Calculations on Cd3 Te4 Zn1 in R3m, no. 160 with Stillinger-Weber (force field) (remark: without LO-TO splitting) yield a highest optical phonon frequency at Γ of 261 cm^-1.